Calculated properties

Formula; Symmetry; Case; Theory; Remark; Result
ordered Hf0.25Ti0.75O2; P-1; p-type carriers; HSE06 + SOC; -; "Seebeck coefficient at 900 K (doping 1e+18 per cm³) 797 μV/K; Seebeck coefficient at 900 K (doping 1e+19 per cm³) 598 μV/K; Seebeck coefficient at 900 K (doping 1e+20 per cm³) 400 μV/K; Seebeck coefficient at 900 K (doping 1e+21 per cm³) 206 μV/K"
KErO2; R-3m; electrons; HSE06; -; "Seebeck coefficient at 900 K (doping 1e+18 per cm³) -696 μV/K; Seebeck coefficient at 900 K (doping 1e+19 per cm³) -498 μV/K; Seebeck coefficient at 900 K (doping 1e+20 per cm³) -303 μV/K; Seebeck coefficient at 900 K (doping 1e+21 per cm³) -128 μV/K"
CuP4N7; Pmn21; holes; r2SCAN + SOC; -; "Seebeck coefficient at 900 K (doping 1e+18 per cm³) 799 μV/K; Seebeck coefficient at 900 K (doping 1e+19 per cm³) 600 μV/K; Seebeck coefficient at 900 K (doping 1e+20 per cm³) 402 μV/K; Seebeck coefficient at 900 K (doping 1e+21 per cm³) 199 μV/K"
K3Nb(O2)4; I-42m; p-type carriers; r2SCAN + SOC; The holes are so heavy that they may hop rather than move in bands, which the calculation assumes; "Seebeck coefficient at 900 K (doping 1e+18 per cm³) 827 μV/K; Seebeck coefficient at 900 K (doping 1e+19 per cm³) 628 μV/K; Seebeck coefficient at 900 K (doping 1e+20 per cm³) 430 μV/K; Seebeck coefficient at 900 K (doping 1e+21 per cm³) 230 μV/K"
Ba3AlP3; Cmce; CB electrons; r2SCAN + SOC; The undoped crystal's own electrons and holes change the coefficient by 10 μV/K or more up to 10¹⁸ per cm³ at 900 K, and the second set's often at heavier doping and lower temperature too. Those values hang on the gap, and on giving electrons and holes the same relaxation time. r2SCAN usually makes a gap too narrow. HSE06 gives these bands a gap of 1.31 eV; "Seebeck coefficient at 900 K (doping 1e+18 per cm³) -465 μV/K; Seebeck coefficient at 900 K (doping 1e+19 per cm³) -412 μV/K; Seebeck coefficient at 900 K (doping 1e+20 per cm³) -223 μV/K; Seebeck coefficient at 900 K (doping 1e+21 per cm³) -76 μV/K"
CuSiAsS; R3m; CB electrons; r2SCAN + SOC; The undoped crystal's own electrons and holes change the coefficient by 10 μV/K or more up to 10¹⁹ per cm³ at 600 K and up to 10¹⁹ at 900 K, and the second set's often at heavier doping and lower temperature too. Those values hang on the gap, and on giving electrons and holes the same relaxation time. r2SCAN usually makes a gap too narrow. HSE06 gives these bands a gap of 0.99 eV; "Seebeck coefficient at 900 K (doping 1e+18 per cm³) -180 μV/K; Seebeck coefficient at 900 K (doping 1e+19 per cm³) -244 μV/K; Seebeck coefficient at 900 K (doping 1e+20 per cm³) -258 μV/K; Seebeck coefficient at 900 K (doping 1e+21 per cm³) -120 μV/K"
YBi2InO6; P21/c; CB electrons; HSE06 + SOC; -; "Seebeck coefficient at 900 K (doping 1e+18 per cm³) -741 μV/K; Seebeck coefficient at 900 K (doping 1e+19 per cm³) -543 μV/K; Seebeck coefficient at 900 K (doping 1e+20 per cm³) -345 μV/K; Seebeck coefficient at 900 K (doping 1e+21 per cm³) -156 μV/K"
LaAg3S3; R-3; CB electrons; HSE06 + SOC; -; "Seebeck coefficient at 900 K (doping 1e+18 per cm³) -475 μV/K; Seebeck coefficient at 900 K (doping 1e+19 per cm³) -281 μV/K; Seebeck coefficient at 900 K (doping 1e+20 per cm³) -115 μV/K"
AgCu3In4Te8; P1; p-type carriers; r2SCAN + SOC; The undoped crystal's own electrons and holes change the coefficient by 10 μV/K or more up to 10¹⁸ per cm³ at 600 K and up to 10¹⁹ at 900 K, and the second set's often at heavier doping and lower temperature too. Those values, of which some even have their sign reversed, hang on the gap, and on giving electrons and holes the same relaxation time. r2SCAN usually makes a gap too narrow. HSE06 gives these bands a gap of 0.75 eV; "Seebeck coefficient at 900 K (doping 1e+18 per cm³) -96 μV/K; Seebeck coefficient at 900 K (doping 1e+19 per cm³) 252 μV/K; Seebeck coefficient at 900 K (doping 1e+20 per cm³) 216 μV/K; Seebeck coefficient at 900 K (doping 1e+21 per cm³) 82 μV/K"
KTiPSe5; C2/m; electrons; HSE06 + SOC; -; "Seebeck coefficient at 900 K (doping 1e+18 per cm³) -693 μV/K; Seebeck coefficient at 900 K (doping 1e+19 per cm³) -496 μV/K; Seebeck coefficient at 900 K (doping 1e+20 per cm³) -296 μV/K; Seebeck coefficient at 900 K (doping 1e+21 per cm³) -91 μV/K"
PbSb2Te4; R-3m; CB electrons; r2SCAN + SOC; The undoped crystal's own electrons and holes change the coefficient by 10 μV/K or more up to 10¹⁸ per cm³ at 300 K, up to 10¹⁹ at 600 K and up to 10²⁰ at 900 K, and the second set's often at heavier doping and lower temperature too. Those values, of which some even have their sign reversed, hang on the gap, and on giving electrons and holes the same relaxation time. r2SCAN usually makes a gap too narrow. HSE06 gives these bands a gap of 0.12 eV; "Seebeck coefficient at 900 K (doping 1e+18 per cm³) 4 μV/K; Seebeck coefficient at 900 K (doping 1e+19 per cm³) -54 μV/K; Seebeck coefficient at 900 K (doping 1e+20 per cm³) -164 μV/K"
SrCuScTe2S; Cmcm; p-type carriers; r2SCAN + SOC; The undoped crystal's own electrons and holes change the coefficient by 10 μV/K or more up to 10¹⁸ per cm³ at 600 K and up to 10¹⁹ at 900 K, and the second set's often at heavier doping and lower temperature too. Those values hang on the gap, and on giving electrons and holes the same relaxation time. r2SCAN usually makes a gap too narrow. HSE06 gives these bands a gap of 0.90 eV; "Seebeck coefficient at 900 K (doping 1e+18 per cm³) 73 μV/K; Seebeck coefficient at 900 K (doping 1e+19 per cm³) 310 μV/K; Seebeck coefficient at 900 K (doping 1e+20 per cm³) 217 μV/K; Seebeck coefficient at 900 K (doping 1e+21 per cm³) 90 μV/K"
BaCaGeO4; P21/m; electrons; HSE06 + SOC; -; "Seebeck coefficient at 900 K (doping 1e+18 per cm³) -535 μV/K; Seebeck coefficient at 900 K (doping 1e+19 per cm³) -339 μV/K; Seebeck coefficient at 900 K (doping 1e+20 per cm³) -157 μV/K"
Sm3GaC; Pm-3m; electrons; r2SCAN + SOC; The undoped crystal's own electrons and holes change the coefficient by 10 μV/K or more up to 10²¹ per cm³ at 300 K, up to 10²¹ at 600 K and up to 10²¹ at 900 K, and the second set's often at heavier doping and lower temperature too. Those values, of which some even have their sign reversed, hang on the overlap, and on giving electrons and holes the same relaxation time. r2SCAN can close a real gap; "Seebeck coefficient at 900 K (doping 1e+18 per cm³) 26 μV/K; Seebeck coefficient at 900 K (doping 1e+19 per cm³) 25 μV/K; Seebeck coefficient at 900 K (doping 1e+20 per cm³) 19 μV/K; Seebeck coefficient at 900 K (doping 1e+21 per cm³) -41 μV/K"
La2ScInO6; P21/c; p-type carriers; HSE06 + SOC; -; "Seebeck coefficient at 900 K (doping 1e+18 per cm³) 773 μV/K; Seebeck coefficient at 900 K (doping 1e+19 per cm³) 575 μV/K; Seebeck coefficient at 900 K (doping 1e+20 per cm³) 379 μV/K; Seebeck coefficient at 900 K (doping 1e+21 per cm³) 202 μV/K"
SrSnOTe; Pnma; CB electrons; HSE06 + SOC; -; "Seebeck coefficient at 900 K (doping 1e+18 per cm³) -724 μV/K; Seebeck coefficient at 900 K (doping 1e+19 per cm³) -526 μV/K; Seebeck coefficient at 900 K (doping 1e+20 per cm³) -330 μV/K; Seebeck coefficient at 900 K (doping 1e+21 per cm³) -146 μV/K"
Zr3SnO8; P-43m; p-type carriers; HSE06 + SOC; -; "Seebeck coefficient at 900 K (doping 1e+18 per cm³) 905 μV/K; Seebeck coefficient at 900 K (doping 1e+19 per cm³) 706 μV/K; Seebeck coefficient at 900 K (doping 1e+20 per cm³) 508 μV/K; Seebeck coefficient at 900 K (doping 1e+21 per cm³) 308 μV/K"
SrGeF6; Fm-3m; CB electrons; HSE06 + SOC; -; "Seebeck coefficient at 900 K (doping 1e+18 per cm³) -574 μV/K; Seebeck coefficient at 900 K (doping 1e+19 per cm³) -377 μV/K; Seebeck coefficient at 900 K (doping 1e+20 per cm³) -189 μV/K"
Cs2SiF6; Fm-3m; electrons; HSE06 + SOC; -; "Seebeck coefficient at 900 K (doping 1e+18 per cm³) -552 μV/K; Seebeck coefficient at 900 K (doping 1e+19 per cm³) -355 μV/K; Seebeck coefficient at 900 K (doping 1e+20 per cm³) -170 μV/K"
AcBr3; P63/m; p-type carriers; HSE06 + SOC; -; "Seebeck coefficient at 900 K (doping 1e+18 per cm³) 746 μV/K; Seebeck coefficient at 900 K (doping 1e+19 per cm³) 548 μV/K; Seebeck coefficient at 900 K (doping 1e+20 per cm³) 350 μV/K; Seebeck coefficient at 900 K (doping 1e+21 per cm³) 159 μV/K"
BaZrTeO6; P-31c; CB electrons; r2SCAN + SOC; -; "Seebeck coefficient at 900 K (doping 1e+18 per cm³) -661 μV/K; Seebeck coefficient at 900 K (doping 1e+19 per cm³) -463 μV/K; Seebeck coefficient at 900 K (doping 1e+20 per cm³) -269 μV/K; Seebeck coefficient at 900 K (doping 1e+21 per cm³) -93 μV/K"
Pb2(HF2)(PF6)F2; P-1; p-type carriers; HSE06 + SOC; -; "Seebeck coefficient at 900 K (doping 1e+18 per cm³) 779 μV/K; Seebeck coefficient at 900 K (doping 1e+19 per cm³) 581 μV/K; Seebeck coefficient at 900 K (doping 1e+20 per cm³) 383 μV/K; Seebeck coefficient at 900 K (doping 1e+21 per cm³) 186 μV/K"
Fe3Al2Si3; P-1; p-type carriers; HSE06 + SOC; -; "Seebeck coefficient at 900 K (doping 1e+18 per cm³) 532 μV/K; Seebeck coefficient at 900 K (doping 1e+19 per cm³) 446 μV/K; Seebeck coefficient at 900 K (doping 1e+20 per cm³) 257 μV/K; Seebeck coefficient at 900 K (doping 1e+21 per cm³) 97 μV/K"
Mg6Se5S; C2/m; p-type carriers; HSE06 + SOC; -; "Seebeck coefficient at 900 K (doping 1e+18 per cm³) 728 μV/K; Seebeck coefficient at 900 K (doping 1e+19 per cm³) 530 μV/K; Seebeck coefficient at 900 K (doping 1e+20 per cm³) 335 μV/K; Seebeck coefficient at 900 K (doping 1e+21 per cm³) 155 μV/K"
Bi2O3; P21/c; p-type carriers; HSE06 + SOC; -; "Seebeck coefficient at 900 K (doping 1e+18 per cm³) 726 μV/K; Seebeck coefficient at 900 K (doping 1e+19 per cm³) 527 μV/K; Seebeck coefficient at 900 K (doping 1e+20 per cm³) 329 μV/K; Seebeck coefficient at 900 K (doping 1e+21 per cm³) 132 μV/K"
Ca3Sn2O7; Cmcm; electrons; HSE06 + SOC; -; "Seebeck coefficient at 900 K (doping 1e+18 per cm³) -527 μV/K; Seebeck coefficient at 900 K (doping 1e+19 per cm³) -330 μV/K; Seebeck coefficient at 900 K (doping 1e+20 per cm³) -150 μV/K"